| Compound | Space group | System | Method | Remark | Result |
|---|---|---|---|---|---|
| ReSbO$_{6}$ | P2$_{1}$/m | - | DFT-HSE06 | - | calculated band gap 2.95 eV |
| tetragonal Sr$_{4}$As$_{2}$O(001) grown on orthorhombic Na$_{2}$PtO$_{2}$(010) | - | - | r2SCAN+rVV10 | - | work of separation 0.90 J/m²; shortest distance across 2.52 Å; interface dipole 0.31 eV |
| trigonal BaMg$_{2}$Sb$_{2}$(0001) grown on apatite Ca$_{5}$P$_{3}$O$_{12}$F(0001) | - | - | r2SCAN+rVV10 | - | work of separation 0.95 J/m²; shortest distance across 1.99 Å; interface dipole 1.21 eV |
| Ta$_{2}$PtAl$_{3}$ | P6$_{3}$/mmc | cell parameters taken from Ta$_{2}$NiAl$_{3}$ | WC | - | density of states within about 0.4 eV of the Fermi level 0.355 states/eV per atom |
| Hf$_{6}$Al$_{6}$N | Fd$\bar{3}$m | - | DFT-r2SCAN | - | shear modulus 96.3 GPa; Young's modulus 234 GPa; Poisson ratio 0.21; density 9.30 g/cm³; hydrostatic bulk modulus 137 GPa; universal anisotropy index 0.05 |
| Zr$_{4}$CuAl | I422 | - | DFT-r2SCAN | - | permittivity at 633 nm (ε1) -5.0; permittivity at 633 nm (ε2) 23 |
| Cu3WSe5 | P312 | - | r2SCAN+rVV10 | - | net magnetic moment 0.00 μB per atom |
| LiPrGe$_{2}$ | Pnma | - | DFT-r2SCAN | - | wavelength (dip in reflectance) 500 nm; reflectance (dip in reflectance) 44 % |
| cubic ScB$_{12}$(110) contact on monoclinic Mg$_{3}$P$_{2}$O$_{8}$(011) | - | - | r2SCAN+rVV10 with HSE06 band edges | this method failed a lab check: a barrier's change between two metals on one substrate | electron barrier 2.56 eV; hole barrier 4.68 eV |
| NiSi2S5 | Pnma | - | r2SCAN+rVV10 | - | net magnetic moment 0.00 μB per atom |
| Na$_{3}$Tl$_{3}$MgCl$_{8}$ | R$\bar{3}$m | - | r2SCAN+rVV10 | - | nearest neighbours (Mg–Cl) 2.54 Å; nearest neighbours (Na–Cl) 2.77 Å; nearest neighbours (Tl–Cl) 3.16 Å |
| Sr$_{2}$SnS$_{3}$ | Immm | holes in the valence band | HSE06 with spin–orbit coupling | - | highest power factor over relaxation time (300 K) 43 ×10¹⁰ W/(m K² s); highest power factor over relaxation time (600 K) 75 ×10¹⁰ W/(m K² s); highest power factor over relaxation time (900 K) 90 ×10¹⁰ W/(m K² s) |
| CrVO$_{3}$ | P1 | - | r2SCAN+U | - | hole mass (at 6° from [1−10]) 2.9 m_e; hole mass (along [110]) 6.0 m_e |
| KCu$_{2}$NbS$_{4}$ | Ama2 | - | DFT-r2SCAN | - | strongest infrared line 445 cm-1; strongest infrared line's intensity 204 km/mol; total infrared intensity 1019 km/mol; highest polar longitudinal frequency 459 cm-1 |
| GdSiTe$_{3}$ | R$\bar{3}$ | - | DFT-HSE06 | - | calculated least direct gap 1.56 eV; calculated band gap with spin-orbit coupling 1.32 eV |
| Nb$_{4}$NiGa | P4/mcc | - | DFT-r2SCAN | - | formation energy -0.24 eV per atom |
| BaNiFeF7 | Cc | - | r2SCAN+U and HSE06 | - | electronic permittivity 2.50; ionic permittivity 6.53; refractive index 1.58; birefringence 0.032; reflectance below the gap 0.051; electronic polarisability 10.4 Å³ per formula unit |
| ScIrSi$_{3}$ | I4mm | - | DFT-r2SCAN | - | reflectance (450 nm) 61 %; reflectance (550 nm) 59 %; reflectance (633 nm) 59 %; reflectance (650 nm) 59 % |
| amorphous Fe69P24Co7 | - | - | DFT-r2SCAN | a learned potential made the glass; this method failed its lab check | vibrational thermal conductivity at 300 K 0.83 W/(m K) |
| YV$_{2}$B$_{6}$ | P6/mmm | - | DFT-r2SCAN | - | field gradient Vzz (Y) -0.37 ×10²¹ V/m²; field gradient's asymmetry (Y) 0.00; field gradient Vzz (V) 1.59 ×10²¹ V/m²; field gradient's asymmetry (V) 0.00; quadrupole coupling size (V) 2.00 MHz; highest NQR line (V) 0.428 MHz |
| Tl2BiInBr6 | R3 | - | r2SCAN+rVV10 | - | formation energy -0.83 eV per atom |
| an amorphous solid of 20.0% As, 80.0% Se by atoms | - | - | r2SCAN+rVV10 | a learned potential made the glass | harmonic heat capacity (500 K) 0.313 J/(g K); harmonic heat capacity (600 K) 0.315 J/(g K) |
| tetragonal silver gallium disulfide | - | gallium-on-sulfur antisite | r2SCAN with HSE06 band edges | further charges may be stable | zero phonon line (hole capture at charge 0) 1.24 eV; relaxation energy (hole capture at charge 0) 0.26 eV; mean phonon energy (hole capture at charge 0) 23 meV; lower bound on the Huang Rhys factor (hole capture at charge 0) 10.9; classical barrier to nonradiative capture (hole capture at charge 0) 0.95 eV; emission peak if radiative (hole capture at charge 0) 0.99 eV |
| AgZn$_{2}$AlO$_{4}$ | I$\bar{4}$2m | - | DFT-r2SCAN | - | formation energy -1.82 eV per atom |